Simulation summary

Mg4Cu (space group I4/m)
functional: r²SCAN
K<sub>0</sub>: 48 GPa

Ni2 Si1 Ti1 (space group Pnma)
functional: RPBE
E<sub>ad</sub> of H using RPBE: -0.55 eV

As1 Ba2 Bi1 Mg1 (space group Cmc2<sub>1</sub>)
functional: r2SCAN+rVV10 and r2SCAN
longitudinal e<sub>max</sub>: 0.45 C/m2
longitudinal piezoelectric d constant maximised over direction: 15.4 pC/N
highest piezoelectric d constant for shear deformation: 30.7 pC/N
abs(d<sub>h</sub>): 2.4 pC/N
maximum longitudinal piezoelectric voltage coefficient g<sub>33</sub>*: 98.9 mV m/N
largest electromechanical coupling k_t²: 2.6 %

Rh6 V1 W1 (space group P-6m2)
functional: r²SCAN
V 3d projected DOS at the Fermi level (states/eV per V atom): 0.46
W 5d projected DOS at the Fermi level (states/eV per W atom): 0.27
Rh 4d projected DOS at the Fermi level (states/eV per Rh atom): 0.61

Ba1 Cr1 O7 P2 (space group P-1), absolute temperature 600 K
functional: r2SCAN+U
cubic anharmonic force as a percentage of the harmonic force at classical thermal displacements: 19
4ph percentage of the scattering rate of heat-carrying modes: 28
percentage contribution of tunneling to thermal conductivity: 34

Ba2 Cu1 N1 Ru1 (space group P4/mmm)
functional: r2SCAN+rVV10
optical reflectivity R at 450 nm: 46 %
optical reflectivity R at 550 nm: 48 %
optical reflectivity R at 633 nm: 51 %
optical reflectivity R at 650 nm: 52 %

GeS (space group Amm2), neutral Ge vacancy (4-fold site), 24-atom cell, Ge-rich
functional: r²SCAN
remark: doubtful: it includes the strain energy of another functional's geometry
formation enthalpy: 1.01 eV

Na3Y2CrO6 (space group C2/m)
functional: r2SCAN+U
electron effective mass m*: 2.80 mₑ

Cr1 Ga1 O6 Ta1 (space group P4<sub>2</sub>nm)
functional: r²SCAN
convex hull distance ΔE<sub>hull</sub>: 62 meV/atom
E<sub>coh</sub> per atom: 5.94 eV per atom
crystallographic density D<sub>x</sub>: 7.10 g/cm3
formation energy E<sub>f</sub> calculated with spin–orbit coupling (SOC): -2.457 eV per atom

C3H6KNO5 (space group P21/c)
functional: r2SCAN+rVV10
absolute value of eQV_zz/h at the nitrogen nucleus: 5.57 MHz
highest ν<sub>NQR</sub>(N): 5.47 MHz

Cs<sub>2</sub>PbCl<sub>6</sub>(111) (Fm-3m) with a MoTe<sub>2</sub>(001) (P2<sub>1</sub>/m) overlayer
functional: r2SCAN+rVV10
shortest film–substrate distance: 3.61 Å
interface dipole barrier: -0.819 eV

Au2 Mg5 (space group C2/c)
functional: r²SCAN
bulk resistivity times mean free path along the axis where the product is largest: 21.8 ×10⁻¹⁶ Ω m²

SrMo6Te6 (space group P-6)
functional: r2SCAN+rVV10
average QTAIM charge of Sr: 1.48 e
average QTAIM charge of Mo: 0.47 e
average QTAIM charge of Te: -0.71 e

BaSrCu4V4O16 (space group I-42d)
functional: r2SCAN+U
max. atomic moment: 0.71 Bohr magnetons
spontaneous magnetization: 0.00 T
lowest energy among non-FM spin configurations, referenced to FM: -14 meV per magnetic atom

Ir6In5B2 (space group P-62m)
functional: r²SCAN
5d orbital population per Ir atom (occupied states): 8.0
occupied Ir 5d band center relative to the Fermi level: -2.54 eV
5s orbital population per In atom (occupied states): 1.1
occupied In 5s band center relative to the Fermi level: -5.58 eV
5p orbital population per In atom (occupied states): 1.9
occupied In 5p band center relative to the Fermi level: -3.43 eV

FePt2Cu (space group P4/mmm)
functional: PET-OMat-S (machine-learned potential)
lowest Γ-point phonon frequency excluding acoustic modes (imaginary reported as negative): 76.51 cm^-1

PuCoBC (space group P4/nmm)
functional: r²SCAN
average interband ε₂ between 800 and 2500 nm: 34

ordered BeSn<sub>0.5</sub>Si<sub>0.5</sub>As<sub>2</sub> (space group I-4), (110) plane strained biaxially by +1.6%, remaining dimensions unchanged
functional: GGA-PBEsol
remark: without LO-TO splitting
highest phonon wavenumber at q = 0 (without LO–TO splitting): 532 cm^-1

Cs3 F6 Ru1 (space group C2/m)
functional: r2SCAN shifted to the HSE06 gap
direct absorption onset at α = 1 μm⁻¹: 2.81 eV
calculated offset of the absorption onset above the band gap: 0.04 eV
direct absorption onset at α = 10 μm⁻¹: 7.25 eV
direct optical absorption coefficient α at λ = 589 nm: 0.00 per μm
ideal solar cell efficiency for a 0.5 μm thick absorber with direct absorption only: 1.1 %

Sc3AlCrN5 (space group Cm)
functional: r²SCAN
max. atomic moment: 2.77 Bohr magnetons
spontaneous magnetization: 0.00 T
abs(P(E<sub>F</sub>)): 12 %
lowest energy among non-FM spin configurations, referenced to FM: -55 meV per magnetic atom

wurtzite CdS (space group P63mc), holes
functional: HSE06 + spin-orbit coupling
Seebeck coefficient α for a doping density of 1e+18/cm³ at 900 K: 735 μV/K
Seebeck coefficient α for a doping density of 1e+19/cm³ at 900 K: 536 μV/K
Seebeck coefficient α for a doping density of 1e+20/cm³ at 900 K: 340 μV/K
Seebeck coefficient α for a doping density of 1e+21/cm³ at 900 K: 159 μV/K

ordered LaTe<sub>0.5</sub>Se<sub>0.125</sub>S<sub>0.375</sub> (space group R-3m)
functional: r2SCAN+rVV10
bare conduction-electron plasma energy E<sub>p</sub>: 2.19 eV
smallest principal value of unscreened ħω_p: 1.29 eV
position of the lowest plasmon resonance: 11.04 eV
plasmonic quality factor −ε<sub>1</sub>/ε<sub>2</sub> at 633 nm: 0.31
α<sub>s</sub> (opaque sample): 51 %
luminous transmittance of a 10 nm thick film: 74 %

Ag2HgSnTe2Se2 (space group C2)
functional: r2SCAN+rVV10
convex hull distance ΔE<sub>hull</sub>: 39 meV/atom
E<sub>coh</sub> per atom: 2.82 eV per atom
crystallographic density D<sub>x</sub>: 6.53 g/cm3
formation energy E<sub>f</sub> calculated with spin–orbit coupling (SOC): -0.198 eV per atom

Y5MgRh4 (space group P4/mmm)
functional: r²SCAN
V<sub>zz</sub>(Mg): 0.65 ×10²¹ V/m²
magnesium electric field gradient (EFG) asymmetry parameter: 0.00
absolute value of eQV_zz/h at the magnesium nucleus: 3.10 MHz
highest ν<sub>NQR</sub>(Mg): 0.931 MHz